Simulation summary

F1 In2 N1 Sr6 [Fm-3m] by r²SCAN+rVV10 → V_zz at the F nucleus -0.50 ×10²¹ V/m², asymmetry parameter of the electric field gradient at F 0.00
Ge1 Os1 Sc1 [P-62m] by DFT (r2SCAN) → electronic density of states near the Fermi level (within about 0.2 eV) 0.242 states/eV per atom